DFT results

Crystal & Symmetry & System & Method & Remark & Result \\
\hline
HgRh$_{2}$Se$_{4}$ & Fd-3m & $\mathrm{Hg_{Se}}$ center, optimal growth conditions for forming the defect & r2SCAN with HSE06 band edges & further charges may be stable & formation energy E$_{f}$ of the defect with charge +2 for a Fermi level at the top of the valence band 0.00 eV; formation energy E$_{f}$ of the defect with charge +1 for a Fermi level at the top of the valence band 0.78 eV \\
HgCd3Te4 & P-43m & N on Te's site, in the growth that favours it most & r2SCAN+rVV10 with HSE06 band edges & - & formation energy E$_{f}$ of the defect with charge +1 for a Fermi level at the top of the valence band 4.57 eV; formation energy E$_{f}$ of the defect with charge 0 for a Fermi level at the top of the valence band 4.18 eV; formation energy E$_{f}$ of the defect with charge -1 for a Fermi level at the top of the valence band 4.22 eV \\
LaMg2NbN4 & Pmn21 & Nb vacancy, in the growth that favours it most & r2SCAN with HSE06 band edges & further charges may be stable & formation energy E$_{f}$ of the defect with charge +2 for a Fermi level at the top of the valence band 3.07 eV; formation energy E$_{f}$ of the defect with charge +1 for a Fermi level at the top of the valence band 3.90 eV; formation energy E$_{f}$ of the defect with charge 0 for a Fermi level at the top of the valence band 6.17 eV; formation energy E$_{f}$ of the defect with charge -1 for a Fermi level at the top of the valence band 8.35 eV; formation energy E$_{f}$ of the defect with charge -2 for a Fermi level at the top of the valence band 11.34 eV \\
Ba$_{4}$TiSb$_{4}$ & P4$_{2}$/nmc & $\mathrm{Nb_{Ti}}$ center, optimal growth conditions for forming the defect & r2SCAN+rVV10 with HSE06 band edges & further charges may be stable & formation energy E$_{f}$ of the defect with charge +1 for a Fermi level at the top of the valence band 0.29 eV; formation energy E$_{f}$ of the defect with charge 0 for a Fermi level at the top of the valence band 1.17 eV \\
BaBiBS$_{4}$ & C2/m & $\mathrm{Ba_{Bi}}$ center, optimal growth conditions for forming the defect & r2SCAN with HSE06 band edges & - & formation energy E$_{f}$ of the defect with charge +1 for a Fermi level at the top of the valence band -0.25 eV; formation energy E$_{f}$ of the defect with charge -1 for a Fermi level at the top of the valence band 1.61 eV \\
CaSe$_{2}$O$_{5}$ (calcium diselenite) & Pbca & $\mathrm{C_{O}}$ center, growth environment most conducive to this defect, lattice site 8c (0.21, 0.21, 0.01) & r2SCAN with HSE06 band edges & further charges may be stable & formation energy E$_{f}$ of the defect with charge +2 for a Fermi level at the top of the valence band 2.52 eV; formation energy E$_{f}$ of the defect with charge +1 for a Fermi level at the top of the valence band 4.03 eV; formation energy E$_{f}$ of the defect with charge 0 for a Fermi level at the top of the valence band 5.91 eV; formation energy E$_{f}$ of the defect with charge -1 for a Fermi level at the top of the valence band 8.47 eV \\
MgTa2Ir3Sb3 & Cc & Se on Sb's site, site 4a at 0.27 0.42 0.75, in the growth that favours it most & r2SCAN with HSE06 band edges & - & formation energy E$_{f}$ of the defect with charge +1 for a Fermi level at the top of the valence band 1.72 eV; formation energy E$_{f}$ of the defect with charge 0 for a Fermi level at the top of the valence band 2.94 eV \\
K$_{2}$CdO$_{2}$ & Pbcn & $\mathrm{Cl_{O}}$ center, optimal growth conditions for forming the defect & r2SCAN with HSE06 band edges & - & formation energy E$_{f}$ of the defect with charge -1 for a Fermi level at the top of the valence band 5.52 eV \\
InSbO$_{4}$ (indium antimonate) & P2$_{1}$/c & $\mathrm{In_{Sb}}$ center, optimal growth conditions for forming the defect & r2SCAN with HSE06 band edges & further charges may be stable & formation energy E$_{f}$ of the defect with charge 0 for a Fermi level at the top of the valence band 4.90 eV; formation energy E$_{f}$ of the defect with charge -1 for a Fermi level at the top of the valence band 4.98 eV; formation energy E$_{f}$ of the defect with charge -2 for a Fermi level at the top of the valence band 6.62 eV \\